According to AMSET without the carriers' screening of phonons (r2SCAN's bands fitted to HSE06's, with spin-orbit coupling), MgSrBaP₂ (Cmc2₁, no. 36) has a relative contribution of polar optical phonons to electron scattering in the pure crystal at 900 K of 95 %, an n-type power factor anisotropy at 900 K (AMSET, best-axis peak over worst-axis value at the same doping) of 7.6, a maximum n-type power factor along the best axis at 900 K (AMSET) of 14.0 μW/(cm K²), an AMSET n-type conductivity at 900 K for n = 10¹⁹ cm⁻³ of 13 S/cm and an electron drift mobility μ computed using AMSET at a carrier density of 10¹⁹ cm⁻³ and 900 K of 8 cm² V⁻¹ s⁻¹.